DFT results

Compound, Space group, Functional, Result
SnSiS4, P-3m1, DFT (PBE), unit-cell volume 593.9 Å³; number of atoms in the cell 12
monoclinic Mn2Au8Zn, C2/m, r2SCAN meta-GGA, unit-cell volume 370.3 Å³; number of formula units Z 2
tetragonal TiVH4, P4/mmm, r2SCAN meta-GGA, unit-cell volume 41.16 Å³; number of formula units Z 1; volume per atom 6.860 Å³
rhombohedral VTaCSi, R3m, DFT (PBE), "unit-cell volume (hexagonal axes, 12 atoms) 155.3 Å³"
orthorhombic Fe5Ni, Cmmm, PET-OMat-S (machine-learned potential), unit-cell volume 138.8 Å³; number of formula units Z 2
hexagonal BaRh6Si4, P-6m2, BLYP, unit-cell volume (11 atoms) 178.9 Å³; volume per atom 16.26 Å³
Ba2NiWO6, Fm-3m, DFT (PBEsol), unit-cell volume (40 atoms) 513.7 Å³; volume per atom 12.84 Å³
monoclinic In5NAs3Sb, Cm, DFT (PBEsol), unit-cell volume 533.0 Å³; number of atoms in the cell 20
Cs2RbMnCl5, I4/mcm, DFT (PBE), unit-cell volume (36 atoms) 1305 Å³
tetragonal Nb7Pt, I4/mmm, PET-OMat-S (machine-learned potential), unit-cell volume (16 atoms) 286.0 Å³; volume per atom 17.88 Å³
tetragonal TaNbPd, P4/nmm, r2SCAN meta-GGA, unit-cell volume 101.5 Å³; number of atoms in the cell 6; volume per atom 16.92 Å³
L1₁-ordered PtCu, -, MS2, unit-cell volume (hexagonal axes) 79.54 Å³; number of atoms in the cell 6
orthorhombic ZrTiV2Si8, C222, DFT (PBEsol), unit-cell volume 329.2 Å³; number of formula units Z 2
NiS, F-43m, PET-OMat-S (machine-learned potential), unit-cell volume (8 atoms) 126.6 Å³
tetragonal ZnInGaTe4, I-4, r²SCANh, unit-cell volume 452.5 Å³; number of atoms in the cell 14
IrSbTe, Pca21, DFT (PBEsol), unit-cell volume 262.5 Å³; number of formula units Z 4; volume per atom 21.88 Å³
mixed-valence perovskite CsAuCl3, -, r2SCAN meta-GGA, unit-cell volume 611.2 Å³; number of atoms in the cell 20; volume per atom 30.56 Å³
trigonal MgCd3Te4, P3m1, r²SCAN+D3(BJ)-ATM, unit-cell volume 275.3 Å³; number of atoms in the cell 8
HfWN2, P-3m1, MACE-MPA-0 (machine-learned potential), unit-cell volume (4 atoms) 44.19 Å³; volume per atom 11.05 Å³
NF3, I-43m, r²SCAN+rVV10, unit-cell volume (Z = 8) 440.3 Å³
orthorhombic CdAl4As4S, Imm2, r2SCAN meta-GGA, unit-cell volume 463.6 Å³; number of atoms in the cell 20
PdCu4, Immm, r2SCAN meta-GGA, unit-cell volume 122.0 Å³; number of formula units Z 2; volume per atom 12.21 Å³
BaSO3, P21/m, r2SCAN meta-GGA, unit-cell volume 163.7 Å³; number of formula units Z 2; volume per atom 16.37 Å³
CaSO4·2H2O gypsum, -, r2SCAN meta-GGA, unit-cell volume (48 atoms) 487.7 Å³